First-principles data

When CrAgGe2 in Amm2 is calculated with r2SCAN, the unit-cell volume is 906.7 Å³, the number of formula units Z is 12 and the volume per atom is 18.89 Å³.
We ran PW91 on alpha-CsPbCl3 and found that its cell volume (5 atoms) is 187.5 Å³.
When triclinic Sn2Nb2O5 in P-1, no. 2 is calculated with r2SCAN+rVV10, the unit cell volume (72 atoms) is 1147 Å³ and the volume per atom is 15.93 Å³.
We ran MACE-MPA-0 (machine-learned potential) on tetragonal NaTbO2 in I41/amd, no. 141 and found that its conventional cell volume is 227.8 Å³ and its number of formula units Z is 4.
When tetragonal Ge5SnN8 in I-4, no. 82 is calculated with PET-OMat-S (machine-learned potential), the cell volume is 344.1 Å³, the number of formula units Z is 2 and the volume per atom is 12.29 Å³.
When monoclinic W3Ni2 in C2/m, no. 12 is calculated with PBEsol, the unit cell volume (Z = 2) is 135.3 Å³.
When monoclinic Sr3B2S6 in C2/c, no. 15 is calculated with r2SCAN, the unit cell volume (Z = 4) is 1031 Å³ and the volume per atom is 23.44 Å³.
When hexagonal Ta5VN6 in P-6, no. 174 is calculated with r2SCAN, the volume of the conventional unit cell is 132.4 Å³ and the number of atoms in the cell is 12.
When tetragonal LaPtIn3 in I4mm, no. 107 is calculated with BEEF-vdW, the volume of the conventional unit cell (10 atoms) is 259.4 Å³.
We ran r2SCAN on rhombohedral Ir3RuO8 in R-3, no. 148 and found that its unit cell volume (hexagonal axes, 36 atoms) is 350.2 Å³.
We ran r2SCAN on Zr11Ir4Zn9 in Cmmm and found that its unit-cell volume is 889.0 Å³ and its number of formula units Z is 2.
When tetragonal LiCu4PBi2 in P4/mmm, no. 123 is calculated with PET-OMat-S (machine-learned potential), the volume of the conventional unit cell (Z = 1) is 174.4 Å³.